Ga2Pt2Sc (P21/m); DFT-r2SCAN; energy above the convex hull 80 meV atom⁻¹; cohesive energy Ec 5.16 eV per atom; density of states at the Fermi energy 0.32 per eV per atom; band-structure Sommerfeld coefficient γ_band 3.75 mJ/(mol K²); D_calc 10.97 g/cc; DFT+SOC formation energy -0.925 eV per atom
stannic selenide (SnSe2) (I-42d); r²SCAN+rVV10; constant-volume heat capacity at 50 K 33.9 J/(mol K); constant-volume heat capacity at 100 K 53.7 J/(mol K); constant-volume heat capacity at 200 K 67.5 J/(mol K); constant-volume heat capacity at 298 K 71.4 J/(mol K); constant-volume heat capacity at 600 K 73.8 J/(mol K); constant-volume heat capacity at 1000 K 74.4 J/(mol K); vs experiment: SnSe2 (P-3m1): heat capacity = 76.7 J/(mol K) (298.15 K)
ClO3SeTm (Pnma); DFT-r2SCAN; constant-volume heat capacity at 50 K 33.6 J/(mol K); constant-volume heat capacity at 100 K 68.4 J/(mol K); constant-volume heat capacity at 200 K 102.6 J/(mol K); constant-volume heat capacity at 298 K 120.0 J/(mol K); constant-volume heat capacity at 600 K 139.8 J/(mol K); constant-volume heat capacity at 1000 K 145.8 J/(mol K)
hafnium metal (Hf) (P63/mmc); DFT-r2SCAN; vibrational contribution to the entropy at 50 K 7.4 J/(mol K); vibrational contribution to the entropy at 100 K 19.8 J/(mol K); vibrational contribution to the entropy at 200 K 35.6 J/(mol K); vibrational contribution to the entropy at 298 K 45.3 J/(mol K); vibrational contribution to the entropy at 600 K 62.5 J/(mol K); vibrational contribution to the entropy at 1000 K 75.3 J/(mol K); vs experiment: Hf (hexagonal, P63/mmc): standard entropy = 10.41 cal/(mol K) (298 K)